{"compound": "a-SnO2-In2O3-WO3 (molar ratio 68.3:24.2:7.5)", "method": "r2SCAN+rVV10", "remark": "a learned potential made the glass; this method failed its lab check; its conductivities tend to be low", "harmonic (Allen-Feldman) thermal conductivity at 600 K [W m-1 K-1]": 0.849}
{"compound": "a-HfO2-PbO-SiO2 (molar ratio 65:25:10)", "method": "r2SCAN+rVV10", "remark": "a learned potential made the glass; this method failed its lab check; its conductivities tend to be low", "harmonic (Allen-Feldman) thermal conductivity at 600 K [W m-1 K-1]": 0.704}
{"compound": "amorphous Hf61Si39 oxide", "method": "r2SCAN+rVV10", "remark": "a learned potential made the glass; this method failed its lab check; its conductivities tend to be low", "harmonic (Allen-Feldman) thermal conductivity at 600 K [W m-1 K-1]": 0.807}
{"compound": "a-SiO2-CaO-P2O5-B2O3 (molar ratio 57.5:32:6.1:4.4)", "method": "r2SCAN+rVV10", "remark": "a learned potential made the glass; this method failed its lab check; its conductivities tend to be low", "harmonic (Allen-Feldman) thermal conductivity at 100 K [W m-1 K-1]": 0.404, "harmonic (Allen-Feldman) thermal conductivity at 150 K [W m-1 K-1]": 0.540, "harmonic (Allen-Feldman) thermal conductivity at 200 K [W m-1 K-1]": 0.628, "harmonic (Allen-Feldman) thermal conductivity at 250 K [W m-1 K-1]": 0.691, "harmonic (Allen-Feldman) thermal conductivity at 400 K [W m-1 K-1]": 0.802, "harmonic (Allen-Feldman) thermal conductivity at 500 K [W m-1 K-1]": 0.843}
{"compound": "a-C0.66H0.34 (ρ = 1.743 g/cm³)", "method": "r2SCAN+rVV10", "remark": "a learned potential made the glass; this method failed its lab check; its conductivities tend to be low", "harmonic (Allen-Feldman) thermal conductivity at 600 K [W m-1 K-1]": 1.37}
{"compound": "amorphous Pb50Bi30Te20 oxide", "method": "r2SCAN+rVV10", "remark": "a learned potential made the glass; this method failed its lab check; its conductivities tend to be low", "harmonic (Allen-Feldman) thermal conductivity at 600 K [W m-1 K-1]": 0.378}
{"compound": "amorphous Ge5Se48Te47", "method": "r2SCAN+rVV10", "remark": "a learned potential made the glass; this method failed its lab check; its conductivities tend to be low", "harmonic (Allen-Feldman) thermal conductivity at 100 K [W m-1 K-1]": 0.125, "harmonic (Allen-Feldman) thermal conductivity at 150 K [W m-1 K-1]": 0.129, "harmonic (Allen-Feldman) thermal conductivity at 200 K [W m-1 K-1]": 0.131, "harmonic (Allen-Feldman) thermal conductivity at 250 K [W m-1 K-1]": 0.131, "harmonic (Allen-Feldman) thermal conductivity at 400 K [W m-1 K-1]": 0.132, "harmonic (Allen-Feldman) thermal conductivity at 500 K [W m-1 K-1]": 0.132}
{"compound": "a-Al2O3-MgO-ZrO2 (molar ratio 42.9:48.6:8.6)", "method": "r2SCAN+rVV10", "remark": "a learned potential made the glass; this method failed its lab check; its conductivities tend to be low", "harmonic (Allen-Feldman) thermal conductivity at 100 K [W m-1 K-1]": 0.570, "harmonic (Allen-Feldman) thermal conductivity at 150 K [W m-1 K-1]": 0.892, "harmonic (Allen-Feldman) thermal conductivity at 200 K [W m-1 K-1]": 1.13, "harmonic (Allen-Feldman) thermal conductivity at 250 K [W m-1 K-1]": 1.30, "harmonic (Allen-Feldman) thermal conductivity at 400 K [W m-1 K-1]": 1.58, "harmonic (Allen-Feldman) thermal conductivity at 500 K [W m-1 K-1]": 1.67}
{"compound": "a-Al2O3-HfO2-ZrO2 (molar ratio 24.2:46:29.8)", "method": "r2SCAN+rVV10", "remark": "a learned potential made the glass; this method failed its lab check; its conductivities tend to be low", "harmonic (Allen-Feldman) thermal conductivity at 100 K [W m-1 K-1]": 0.401, "harmonic (Allen-Feldman) thermal conductivity at 150 K [W m-1 K-1]": 0.588, "harmonic (Allen-Feldman) thermal conductivity at 200 K [W m-1 K-1]": 0.734, "harmonic (Allen-Feldman) thermal conductivity at 250 K [W m-1 K-1]": 0.843, "harmonic (Allen-Feldman) thermal conductivity at 400 K [W m-1 K-1]": 1.02, "harmonic (Allen-Feldman) thermal conductivity at 500 K [W m-1 K-1]": 1.08}
{"compound": "a-SiO2-Y2O3-Al2O3-B2O3 (molar ratio 60.1:18.2:16.8:4.9)", "method": "r2SCAN+rVV10", "remark": "a learned potential made the glass; this method failed its lab check; its conductivities tend to be low", "harmonic (Allen-Feldman) thermal conductivity at 100 K [W m-1 K-1]": 0.411, "harmonic (Allen-Feldman) thermal conductivity at 150 K [W m-1 K-1]": 0.567, "harmonic (Allen-Feldman) thermal conductivity at 200 K [W m-1 K-1]": 0.676, "harmonic (Allen-Feldman) thermal conductivity at 250 K [W m-1 K-1]": 0.754, "harmonic (Allen-Feldman) thermal conductivity at 400 K [W m-1 K-1]": 0.887, "harmonic (Allen-Feldman) thermal conductivity at 500 K [W m-1 K-1]": 0.932}
{"compound": "a-C0.91H0.09 (ρ = 3.464 g/cm³)", "method": "r2SCAN+rVV10", "remark": "a learned potential made the glass; the glass is under strong stress; this method failed its lab check; its conductivities tend to be low", "harmonic (Allen-Feldman) thermal conductivity at 100 K [W m-1 K-1]": 0.475, "harmonic (Allen-Feldman) thermal conductivity at 150 K [W m-1 K-1]": 0.999, "harmonic (Allen-Feldman) thermal conductivity at 200 K [W m-1 K-1]": 1.57, "harmonic (Allen-Feldman) thermal conductivity at 250 K [W m-1 K-1]": 2.12, "harmonic (Allen-Feldman) thermal conductivity at 400 K [W m-1 K-1]": 3.39, "harmonic (Allen-Feldman) thermal conductivity at 500 K [W m-1 K-1]": 3.92}
{"compound": "amorphous As15Ge13Se72", "method": "r2SCAN+rVV10", "remark": "a learned potential made the glass; this method failed its lab check; its conductivities tend to be low", "harmonic (Allen-Feldman) thermal conductivity at 600 K [W m-1 K-1]": 0.137}
{"compound": "a-Se51Ge34Te15", "method": "r2SCAN+rVV10", "remark": "a learned potential made the glass; this method failed its lab check; its conductivities tend to be low", "harmonic (Allen-Feldman) thermal conductivity at 600 K [W m-1 K-1]": 0.149}
{"compound": "a-N42Si58 (ρ = 2.467 g/cm³)", "method": "r2SCAN+rVV10", "remark": "a learned potential made the glass; this method failed its lab check; its conductivities tend to be low", "harmonic (Allen-Feldman) thermal conductivity at 600 K [W m-1 K-1]": 1.10}
{"compound": "a-Ta2O5-ZrO2-SiO2 (molar ratio 48.1:40:11.9)", "method": "r2SCAN+rVV10", "remark": "a learned potential made the glass; this method failed its lab check; its conductivities tend to be low", "harmonic (Allen-Feldman) thermal conductivity at 600 K [W m-1 K-1]": 0.898}
{"compound": "a-ZrO2-HfO2-SiO2 (molar ratio 67:25:8)", "method": "r2SCAN+rVV10", "remark": "a learned potential made the glass; this method failed its lab check; its conductivities tend to be low", "harmonic (Allen-Feldman) thermal conductivity at 100 K [W m-1 K-1]": 0.442, "harmonic (Allen-Feldman) thermal conductivity at 150 K [W m-1 K-1]": 0.636, "harmonic (Allen-Feldman) thermal conductivity at 200 K [W m-1 K-1]": 0.777, "harmonic (Allen-Feldman) thermal conductivity at 250 K [W m-1 K-1]": 0.877, "harmonic (Allen-Feldman) thermal conductivity at 400 K [W m-1 K-1]": 1.03, "harmonic (Allen-Feldman) thermal conductivity at 500 K [W m-1 K-1]": 1.08}